formula; symmetry; theory; result
CsCl-type AgLa; Pm3̄m, #221; rSCAN; volume of the unit cell (2 atoms) 55.47 Å³
monoclinic Hg₃SnMg₂Se₃Te₃; Cm, #8; hybrid DFT (HSE06); "unit cell volume (24 atoms) 771.1 Å³; volume per atom 32.13 Å³"
VNiPtSi3; I212121; DFT (r2SCAN); "unit cell volume 351.6 Å³; number of atoms in the cell 24"
SnGe; Pmma; PBE+D3; "unit cell volume 119.3 Å³; number of atoms in the cell 4"
MgLaPd2Al; I-4m2; DFT (r2SCAN); unit-cell volume (Z = 2) 205.7 Å³
NaVSi2O6; C2/c; revTPSS; "unit-cell volume 432.8 Å³; number of atoms in the cell 40"
orthorhombic titanium tritelluride; Cmcm, #63; DFT (LDA); "unit-cell volume 415.6 Å³; number of formula units Z 4; volume per atom 25.98 Å³"
orthorhombic ordered Hf₀.₅Zr₀.₅N; Pmma, #51; MACE-MPA-0 (machine-learned potential); cell volume V (8 atoms) 95.62 Å³
TiNi2Al; Fm-3m; hybrid DFT (HSE06); "cell volume 199.5 Å³; number of formula units Z 4; volume per atom 12.47 Å³"
AgAu3Se2; R-3m; hybrid DFT (HSE06); unit cell volume (hexagonal axes, Z = 3) 1053 Å³
BaCaAg2Bi2; C2/m; PET-OMat-S (machine-learned potential); unit cell volume (12 atoms) 366.2 Å³
L12 Pt₃Ag; -; DFT-PBEsol; "unit cell volume 61.10 Å³; number of atoms in the cell 4; volume per atom 15.28 Å³"
orthorhombic Ga₂Sc; Imma, #74; r2SCAN+rVV10; "unit cell volume (Z = 4) 209.9 Å³; volume per atom 17.49 Å³"
LaIrPdSb2; P4/nmm; DFT-PBEsol; volume of the conventional unit cell (Z = 2) 218.5 Å³
TlAgS2; I-42d; DFT (r2SCAN); "volume of the conventional unit cell (16 atoms) 411.7 Å³; volume per atom 25.73 Å³"
tetragonal ZnTeO₄; P4/m, #83; DFT (r2SCAN); "volume of the unit cell 336.0 Å³; number of formula units Z 4"
Cd5Se3Te2; I-4m2; Stillinger-Weber (force field); "conventional cell volume 602.0 Å³; number of atoms in the cell 20"
tetragonal SnPd₂Au; I4̄m2, #119; PET-OMat-S (machine-learned potential); conventional cell volume (8 atoms) 138.8 Å³
AcNpN2F; P4/nmm; DFT (r2SCAN); "cell volume 161.8 Å³; number of atoms in the cell 10; volume per atom 16.18 Å³"
hexagonal delafossite CuYO₂; -; PET-OMAD-S (machine-learned potential); cell volume V (8 atoms) 120.4 Å³
monoclinic NiVP₂S₆; C2, #5; rVV10; "volume of the unit cell 386.6 Å³; number of formula units Z 2"
trigonal Zn₂MgO₃; P3m1, #156; SevenNet-l3i5 (machine-learned potential); "unit cell volume 74.04 Å³; number of atoms in the cell 6; volume per atom 12.34 Å³"
L21 AlCo₂Ti; -; DFT-PBEsol; "unit-cell volume 190.9 Å³; number of atoms in the cell 16; volume per atom 11.93 Å³"
tetragonal ZnLa₃N; P4/mbm, #127; r2SCAN+rVV10; "cell volume V 255.5 Å³; number of formula units Z 2; volume per atom 25.55 Å³"